Computed values

formula	space group	functional	E_VBM − E_VBM(opposite spin) [eV]	opposite-spin conduction band edge above the CBM [eV]
Ba2AcUO6	P21/c	r2SCAN+U	1.14	0.21
rhombohedral CaNb(BO3)2	R-3, no. 148	r2SCAN	3.35	0.38
monoclinic Ag2US3	C2/m, no. 12	r2SCAN	0.59	0.83
triclinic C14H26CuO20S2	P-1, no. 2	r2SCAN+rVV10	0.00	1.64
O′3-type Na3Co2SbO6	-	r2SCAN+U	0.11	0.13
monoclinic K3Y2USe6	C2/m, no. 12	r2SCAN+rVV10	2.09	0.16
rhombohedral CaLa2NbO6	R-3, no. 148	r2SCAN	3.57	0.00
tetragonal Ce2CdO2Se2	P4_2/nmc, no. 137	r2SCAN	2.08	0.36
Rb3Ba2RhO6	C2/m	r2SCAN	0.30	1.57
monoclinic Ra2CuCl6	P2_1/c, no. 14	r2SCAN+U+rVV10	0.05	3.79
tetragonal Rb2Pd4U6Se17	P4/mnc, no. 128	r2SCAN+rVV10	0.61	0.40
NaV2O4	C2/c	r2SCAN+U	2.38	0.93
orthorhombic Eu(TeO3)Cl	Pnma, no. 62	r2SCAN	0.22	3.82
monoclinic LiTlPuCl5	C2/c, no. 15	r2SCAN+U	1.19	1.67
triclinic C20H28CoN4O12	P-1, no. 2	r2SCAN+rVV10	0.30	0.17
trigonal AcNiReO6	P312, no. 149	r2SCAN+U	0.44	0.07
trigonal NaAgIrF6	P-31c, no. 163	r2SCAN	0.18	2.33
orthorhombic RbCoF3	Cmcm, no. 63	r2SCAN+U	0.11	0.02
triclinic Ag2MoCl6	P-1, no. 2	r2SCAN+U+rVV10	0.30	1.50
monoclinic Ca2ScNpN4	P2/m, no. 10	r2SCAN	1.21	0.18
monoclinic Mn4O7F	Cc, no. 9	r2SCAN+U	0.74	0.42
triclinic K2Np3O8(TeO3)2	P-1, no. 2	r2SCAN+U	0.01	0.19
Mn5Cr4O12	P-1	r2SCAN+U	0.59	1.39
Pu3SeI7	P3m1	r2SCAN+rVV10	0.98	1.71
Mn3Si2Se6	P-31c	r2SCAN	0.25	0.37
monoclinic Fe4O(PO4)2	P2_1/c, no. 14	r2SCAN+U	0.43	0.05
orthorhombic CrVO2Cl2	Pmm2, no. 25	r2SCAN+U+rVV10	0.05	0.04
NiCr2GeO6	R3	r2SCAN+U	0.60	0.78
triclinic C24H24Cl2CuN8O10	P-1, no. 2	r2SCAN+rVV10	0.03	0.65
V6O7F5	P1	r2SCAN+U	2.21	1.33
triclinic Co2CrV3(PO4)6	P1, no. 1	r2SCAN+U	1.73	0.99
trigonal RbInUBr6	P-31c, no. 163	r2SCAN+U	0.22	0.99